{"formula": "orthorhombic Ge2IrY", "sg": "Immm", "xc": "r2SCAN", "percent change of axes for 1 percent of volume (a)": 0.35, "percent change of axes for 1 percent of volume (b)": 0.30, "percent change of axes for 1 percent of volume (c)": 0.35}
{"formula": "orthorhombic B2Ir2Pr", "sg": "Fddd", "xc": "r2SCAN", "percent change of axes for 1 percent of volume (a)": 0.40, "percent change of axes for 1 percent of volume (b)": 0.28, "percent change of axes for 1 percent of volume (c)": 0.32}
{"formula": "monoclinic ordered CdSiAs0.5P1.5", "sg": "C2", "xc": "r2SCAN", "percent change of axes for 1 percent of volume (a)": 0.36, "percent change of axes for 1 percent of volume (b)": 0.31, "percent change of axes for 1 percent of volume (c)": 0.31}
{"formula": "orthorhombic AlMnSi", "sg": "Pnma", "xc": "r2SCAN", "percent change of axes for 1 percent of volume (a)": 0.35, "percent change of axes for 1 percent of volume (b)": 0.34, "percent change of axes for 1 percent of volume (c)": 0.30}
{"formula": "monoclinic ordered BeSnAs1.5P0.5", "sg": "C2", "xc": "r2SCAN", "percent change of axes for 1 percent of volume (a)": 0.34, "percent change of axes for 1 percent of volume (b)": 0.32, "percent change of axes for 1 percent of volume (c)": 0.33}
{"formula": "trirutile Cr2O6Te", "xc": "r2SCAN+U", "percent change of axes for 1 percent of volume (a)": 0.38, "percent change of axes for 1 percent of volume (c)": 0.23}
{"formula": "hexagonal AlAuTi", "sg": "P6_3/mmc", "xc": "r2SCAN", "percent change of axes for 1 percent of volume (a)": 0.26, "percent change of axes for 1 percent of volume (c)": 0.48}